Crystal	Symmetry	Theory	Result
monoclinic Pu2ThCeN4	No. 10	r2SCAN	states at Fermi level with spin-orbit coupling 0.52 per eV per atom
LaPdAuSn2	I-4m2	r2SCAN	states at Fermi level with spin-orbit coupling 0.38 per eV per atom
monoclinic ZnPt2Si2	No. 12	r2SCAN	states at Fermi level with spin-orbit coupling 0.27 per eV per atom; cohesive energy with spin-orbit coupling 4.73 eV/atom
monoclinic RhAcRbO3	No. 12	r2SCAN	states at Fermi level with spin-orbit coupling 0.15 per eV per atom
tetragonal platinum monosilicide	No. 140	r2SCAN	states at Fermi level with spin-orbit coupling 0.14 per eV per atom; cohesive energy with spin-orbit coupling 5.47 eV/atom
MgGaSn2	P4/mmm	r2SCAN	states at Fermi level with spin-orbit coupling 0.45 per eV per atom
Cr6RhIr5	Immm	r2SCAN	states at Fermi level with spin-orbit coupling 1.25 per eV per atom; cohesive energy with spin-orbit coupling 5.07 eV/atom
tetragonal BSCCO-2212	No. 139	r²SCAN+rVV10	states at Fermi level with spin-orbit coupling 0.11 per eV per atom
trigonal Au2CuRb3Cl9	No. 164	r²SCAN+rVV10	states at Fermi level with spin-orbit coupling 0.18 per eV per atom
tetragonal TiSiTe	No. 129	r²SCAN+rVV10	states at Fermi level with spin-orbit coupling 0.32 per eV per atom
tetragonal SnGa2Ca5	No. 140	r2SCAN	states at Fermi level with spin-orbit coupling 0.53 per eV per atom
Hf2FeP	P21/m	r2SCAN	states at Fermi level with spin-orbit coupling 0.40 per eV per atom; cohesive energy with spin-orbit coupling 5.78 eV/atom